| Crystal | Symmetry | Case | Theory | Remark | Result |
|---|---|---|---|---|---|
| Mo2SiP | Pmn21 | - | PBEsol | without LO-TO splitting | highest phonon wavenumber at q = 0 (without LO–TO splitting) 413 cm⁻¹ |
| O3-NaRhO2 | - | - | r2SCAN | - | average self-force constant of Na 71 N/m; average self-force constant of Rh 479 N/m; average self-force constant of O 217 N/m |
| Mg2AuN | R3m | - | r2SCAN | - | atomic volume 14 Å³/atom |
| Cu2NiO4 | C2/c | 600 K | r2SCAN+U | - | percentage ratio of third-order to harmonic forces under classical thermal sampling 22; percentage of the inverse lifetime of heat-carrying phonons due to four-phonon collisions 17; coherences' conductivity κC as a percentage of total lattice thermal conductivity 16 |
| CaTe2O5 | P21/c | O_i center, under the most favorable growth conditions for the defect | r2SCAN with HSE06 band edges | - | E_form (EF at midgap) 1.02 eV |
| CsCaMnCl6 | C2 | - | r2SCAN+U+rVV10 | - | electron effective mass along [101] 5.8 m0; electron effective mass along b 10 m0 |
| pirquitasite (AZTS) | I-4 | V_Sn center | r2SCAN with HSE06 band edges | - | (−1/−2) thermodynamic transition level above the valence band edge 1.25 eV; (−1/−2) thermodynamic transition level below the conduction band edge 0.38 eV |
| TlAuCl4 | C2/c | - | r2SCAN+rVV10 | - | vibrational Helmholtz energy A_vib at 50 K 25 meV/atom; vibrational Helmholtz energy A_vib at 100 K 17 meV/atom; vibrational Helmholtz energy A_vib at 200 K -11 meV/atom; vibrational Helmholtz energy A_vib at 298 K -51 meV/atom; vibrational Helmholtz energy A_vib at 600 K -214 meV/atom; vibrational Helmholtz energy A_vib at 1000 K -490 meV/atom |
| ZrNbC | P4/nmm | spin-orbit: if heavy | r2SCAN with the coupling to phonons | - | γ (r2SCAN, with SOC correction if any) 8.32 mJ/(mol K²) |
| Sc3N | R-3c | -1.5% (10-10) biaxial strain, out-of-plane dimension fixed | r2SCAN | - | mean nearest-neighbour distance 2.228 Å; shortest N nearest-neighbour distance 2.222 Å; longest N bond length in the first coordination shell 2.245 Å |
| YMgIn | P-62m | - | r2SCAN | - | superconducting Tc (mu* = 0.10) 0.00 K; superconducting Tc (mu* = 0.16) 0.00 K |
| Ba4In2Se2S5 | P4/mbm | at 300 K | r2SCAN+rVV10 | - | frequency at 50% cumulative lattice thermal conductivity 34 cm⁻¹; frequency at 90% cumulative lattice thermal conductivity 88 cm⁻¹ |
| NiAs-type CuSn | - | - | r2SCAN | - | vibrational Helmholtz energy A_vib at 50 K 23 meV/atom; vibrational Helmholtz energy A_vib at 100 K 18 meV/atom; vibrational Helmholtz energy A_vib at 200 K -7 meV/atom; vibrational Helmholtz energy A_vib at 298 K -42 meV/atom; vibrational Helmholtz energy A_vib at 600 K -196 meV/atom; vibrational Helmholtz energy A_vib at 1000 K -459 meV/atom |
| high-temperature monoclinic bismuth orthophosphate | - | Sn_Bi center | r2SCAN with HSE06 band edges | further charges may be stable | (+1/−1) thermodynamic transition level above the valence band edge 2.37 eV; (+1/−1) thermodynamic transition level below the conduction band edge 2.92 eV |
| GeAsS | Pnna | N_S center | r2SCAN+rVV10 with HSE06 band edges | - | free-to-bound emission linewidth at 300 K (electron capture in charge state 0) 0.33 eV |
| TiVMn | Amm2 | - | r2SCAN | - | Ti 3d contribution to N(EF) in states per eV per Ti atom 0.67; V 3d contribution to N(EF) in states per eV per V atom 0.74; Mn 3d contribution to N(EF) in states per eV per Mn atom 0.41 |